First-principles data

| compound | space group | theory | result |
|---|---|---|---|
| NbS2 | P-3m1 | PBE+D3(BJ) | unit-cell volume (Z = 1) 54.63 Å³ |
| AlGaNP | P1 | r²SCAN | unit-cell volume (12 atoms) 183.2 Å³ |
| YMoO4 | P-1 | r²SCAN | unit-cell volume 157.1 Å³; number of atoms in the cell 12 |
| SrCaAu2As2 | Imm2 | r²SCAN | unit-cell volume (24 atoms) 566.8 Å³; volume per atom 23.62 Å³ |
| Ba2NaO3 | Immm | PBEsol | unit-cell volume 215.7 Å³; number of atoms in the cell 12 |
| Sc4GaAl3N8 | R3m | PET-MAD-S 1.6 (machine-learned potential) | unit-cell volume (hexagonal axes) 474.1 Å³; number of atoms in the cell 48 |
| spinel MgIn2S4 | - | PET-MAD-S 1.6 (machine-learned potential) | unit-cell volume 1258 Å³; number of atoms in the cell 56 |
| SrGeTeS6 | P312 | SevenNet-0 (machine-learned potential) | unit-cell volume (9 atoms) 233.0 Å³; volume per atom 25.89 Å³ |
| ZrSnTe4 | I-4 | PBEsol | unit-cell volume 428.2 Å³; number of formula units Z 2 |
| GaPd2Cu | Fm-3m | PBEsol | unit-cell volume 215.9 Å³; number of formula units Z 4 |
| Be6Al2O9 | P-31m | r²SCAN | unit-cell volume (Z = 2) 255.0 Å³; volume per atom 7.500 Å³ |
| zinc-blende CdSe | F-43m | MS2 | unit-cell volume (Z = 4) 228.2 Å³; volume per atom 28.53 Å³ |
| Ga4Br7 | R-3m | PET-MAD-S 1.6 (machine-learned potential) | unit-cell volume (hexagonal axes, Z = 6) 2128 Å³; volume per atom 32.24 Å³ |
| Pb2CdBr6 | P-31m | LDA | unit-cell volume (Z = 1) 269.9 Å³; volume per atom 29.99 Å³ |
| PbHgS2 | P-4m2 | PBE | unit-cell volume (Z = 1) 125.8 Å³ |
| Mg2(H2PO2)3(OH) | C2 | PBE | unit-cell volume (Z = 2) 612.6 Å³; volume per atom 16.12 Å³ |
| CdZn3Se3Te | Cm | MACE-MPA-0 (machine-learned potential) | unit-cell volume 428.7 Å³; number of formula units Z 2; volume per atom 26.79 Å³ |
| Hf2PtSe4Te2 | P3m1 | rVV10 | unit-cell volume 239.6 Å³; number of formula units Z 1 |
| θ-TaN | P-6m2 | CHGNet 0.3.0 (machine-learned potential) | unit-cell volume 21.83 Å³; number of formula units Z 1 |
| LaLuIn2O6 | R32 | PBEsol | unit-cell volume (hexagonal axes) 402.9 Å³; number of formula units Z 3; volume per atom 13.43 Å³ |
| CdSiSeTe2 | R3m | optB88-vdW | unit-cell volume (hexagonal axes) 410.9 Å³; number of atoms in the cell 15; volume per atom 27.39 Å³ |
| HfAl8 | I4/mmm | r²SCAN | unit-cell volume 298.1 Å³; number of formula units Z 2 |
| Li2NbSe2 | Fmm2 | rev-vdW-DF2 | unit-cell volume (40 atoms) 837.3 Å³; volume per atom 20.93 Å³ |
| PSe2 | C2 | HSE06+D3(BJ) | unit-cell volume 576.4 Å³; number of atoms in the cell 24; volume per atom 24.02 Å³ |